Calculated properties

compound	symmetry	theory	lightness (L*)	a* coordinate in CIELAB color space	b*	C*
Ba2MgAl7	P-4m2	DFT-r2SCAN	82	1	-3	3
Ho3Pd4Ge4	Immm	DFT-r2SCAN	73	1	0.00	1
YPt<sub>3</sub>As	No. 107	DFT-r2SCAN	74	4	-4	6
Ba2RhPt3Ga4	P-4m2	DFT-r2SCAN	80	2	7	8